## Zr6Bi2Te (Amm2)
r2SCAN results
imaginary part of the interband dielectric function at 0.5 eV: 54
imaginary part of the interband dielectric function at 0.75 eV: 40
imaginary part of the interband dielectric function at 1 eV: 34
imaginary part of the interband dielectric function at 1.25 eV: 30
imaginary part of the interband dielectric function at 1.5 eV: 29
imaginary part of the interband dielectric function at 2 eV: 25

## BaMgAgAl2 (Imm2, orthorhombic)
r2SCAN results
imaginary part of the interband dielectric function at 3 eV: 12
imaginary part of the interband dielectric function at 5 eV: 3.5

## MgZr2Au6 (C2/m)
r2SCAN results
imaginary part of the interband dielectric function at 0.5 eV: 42
imaginary part of the interband dielectric function at 0.75 eV: 33
imaginary part of the interband dielectric function at 1 eV: 25
imaginary part of the interband dielectric function at 1.25 eV: 22
imaginary part of the interband dielectric function at 1.5 eV: 20
imaginary part of the interband dielectric function at 2 eV: 19

## LaAu5Ge2 (Immm, orthorhombic)
r2SCAN results
imaginary part of the interband dielectric function at 3 eV: 13
imaginary part of the interband dielectric function at 5 eV: 7.1

## SrAu2Zn4 (P42/mnm, tetragonal)
r2SCAN results
imaginary part of the interband dielectric function at 0.5 eV: 74
imaginary part of the interband dielectric function at 0.75 eV: 58
imaginary part of the interband dielectric function at 1 eV: 38
imaginary part of the interband dielectric function at 1.25 eV: 26
imaginary part of the interband dielectric function at 1.5 eV: 24
imaginary part of the interband dielectric function at 2 eV: 20

## BiInTaO6 (P42nm, tetragonal)
r2SCAN results
imaginary part of the interband dielectric function at 0.5 eV: 5.8
imaginary part of the interband dielectric function at 0.75 eV: 0.21
imaginary part of the interband dielectric function at 1 eV: 0.00
imaginary part of the interband dielectric function at 1.25 eV: 0.07
imaginary part of the interband dielectric function at 1.5 eV: 0.37
imaginary part of the interband dielectric function at 2 eV: 3.1

## Ca4InGe3 (Pmm2, orthorhombic)
r2SCAN results
imaginary part of the interband dielectric function at 0.5 eV: 8.2
imaginary part of the interband dielectric function at 0.75 eV: 6.8
imaginary part of the interband dielectric function at 1 eV: 10
imaginary part of the interband dielectric function at 1.25 eV: 7.2
imaginary part of the interband dielectric function at 1.5 eV: 9.3
imaginary part of the interband dielectric function at 2 eV: 14

## Pd2PtAg (R-3m)
r2SCAN results
imaginary part of the interband dielectric function at 0.5 eV: 88
imaginary part of the interband dielectric function at 0.75 eV: 54
imaginary part of the interband dielectric function at 1 eV: 34
imaginary part of the interband dielectric function at 1.25 eV: 27
imaginary part of the interband dielectric function at 1.5 eV: 24
imaginary part of the interband dielectric function at 2 eV: 17

## Th5Sn3 (P63/mcm, hexagonal)
r2SCAN results
imaginary part of the interband dielectric function at 3 eV: 13
imaginary part of the interband dielectric function at 5 eV: 7.0

## Ta2Au (Fmmm, orthorhombic)
r2SCAN results
imaginary part of the interband dielectric function at 0.5 eV: 43
imaginary part of the interband dielectric function at 0.75 eV: 35
imaginary part of the interband dielectric function at 1 eV: 34
imaginary part of the interband dielectric function at 1.25 eV: 35
imaginary part of the interband dielectric function at 1.5 eV: 30
imaginary part of the interband dielectric function at 2 eV: 23

## Rb2SrInSb2 (Ibam, orthorhombic)
r2SCAN+rVV10 results
imaginary part of the interband dielectric function at 3 eV: 8.5
imaginary part of the interband dielectric function at 5 eV: 4.0

## YbPtAl (Pnma, orthorhombic)
r2SCAN results
imaginary part of the interband dielectric function at 3 eV: 11
imaginary part of the interband dielectric function at 5 eV: 6.3

## Ba2SrCu2 (P4/mbm, tetragonal)
r2SCAN results
imaginary part of the interband dielectric function at 3 eV: 5.8
imaginary part of the interband dielectric function at 5 eV: 2.7

## CaPd2Ga3 (P6/mmm, hexagonal)
r2SCAN results
imaginary part of the interband dielectric function at 3 eV: 6.9
imaginary part of the interband dielectric function at 5 eV: 6.3

## Ca4GaSi3 (Pmm2, orthorhombic)
r2SCAN results
imaginary part of the interband dielectric function at 3 eV: 12
imaginary part of the interband dielectric function at 5 eV: 7.1

## MgTiPd2Cu2Al2 (P-4m2, tetragonal)
r2SCAN results
imaginary part of the interband dielectric function at 0.5 eV: 70
imaginary part of the interband dielectric function at 0.75 eV: 38
imaginary part of the interband dielectric function at 1 eV: 19
imaginary part of the interband dielectric function at 1.25 eV: 21
imaginary part of the interband dielectric function at 1.5 eV: 23
imaginary part of the interband dielectric function at 2 eV: 17